We ran PBEsol on monoclinic Cs2AcLaSeS3 (No. 6) and found that its unit-cell volume (Z = 1) is 268.1 Å³. When rhombohedral Ca19Pb3HgSn6As8Se16 (No. 166) is calculated with r2SCAN+rVV10, the unit cell volume (hexagonal axes, 159 atoms) is 4268 Å³. We ran r2SCAN on cubic Sr2VSiO6 (No. 225) and found that its unit cell volume (40 atoms) is 425.2 Å³ and its volume per atom is 10.63 Å³. When Al5B2P2As5 (R3m) is calculated with MACE-MPA-0 (machine-learned potential), the unit cell volume (hexagonal axes, 42 atoms) is 837.2 Å³. We ran r2SCAN on wolframite-type ScTaO4 (P2/c) and found that its conventional cell volume (Z = 2) is 139.8 Å³ and its volume per atom is 11.65 Å³. When cubic Y4SiSe3 (No. 221) is calculated with r2SCAN, the unit cell volume (8 atoms) is 193.7 Å³. When hexagonal LaHfN2 (No. 194) is calculated with r2SCAN, the cell volume V (Z = 4) is 234.2 Å³. When orthorhombic silver sulfide (No. 63) is calculated with r2SCAN, the unit cell volume (Z = 4) is 244.6 Å³. When beta-tellurium trioxide is calculated with r2SCANh, the volume of the unit cell (hexagonal axes, Z = 6) is 273.6 Å³ and the volume per atom is 11.40 Å³. When tetragonal K2VCoAs2 (No. 115) is calculated with r2SCAN, the cell volume is 174.1 Å³, the number of formula units Z is 1 and the volume per atom is 29.01 Å³. When monoclinic Zr2Ti3Ge4 (No. 14) is calculated with PET-MAD-S 1.6 (machine-learned potential), the cell volume is 309.0 Å³ and the number of formula units Z is 2. We ran PBE0 on alpha-copper(I) thiocyanate and found that its unit cell volume (Z = 8) is 543.0 Å³ and its volume per atom is 16.97 Å³. We ran r2SCAN+U+rVV10 on monoclinic Rb3CrCl5 (No. 15) and found that its unit cell volume (Z = 4) is 1041 Å³ and its volume per atom is 28.93 Å³. We ran LDA on C7Ge4Si (P3m1) and found that its volume of the unit cell (Z = 1) is 132.2 Å³. When Pt5SiP (P4/mmm) is calculated with PBEsol, the cell volume (Z = 1) is 103.1 Å³. We ran r2SCAN+rVV10 on trigonal Mg16GeTe18 (No. 143) and found that its conventional cell volume (35 atoms) is 1175 Å³.